{"formula": "Mg2AgGaAl", "sg": "P21/m, #11", "xc": "DFT-r2SCAN", "average Bader charge of Mg [e]": 1.53, "average Bader charge of Ag [e]": -1.57, "average Bader charge of Ga [e]": -2.20, "average Bader charge of Al [e]": 0.70}
{"formula": "Sc3Ru2Cu", "sg": "P4/mmm, #123", "xc": "TASK", "D(E) averaged from about 0.4 eV below to about 0.4 eV above EF [states/eV per atom]": 0.488}
{"formula": "germanium disulfide (GeS2)", "sg": "I-42d, #122", "case": "Ge vacancy", "xc": "r2SCAN with HSE06 band edges", "remark": "further charges may be stable", "emission FWHM at 300 K for hole capture in charge state -2 [eV]": 0.40}
{"formula": "Cu3VTe2Se2", "sg": "Cmm2, #35", "xc": "DFT-r2SCAN", "elastic constant C44 [GPa]": 20.6, "elastic constant C55 [GPa]": 19.5, "elastic constant C66 [GPa]": 24.1}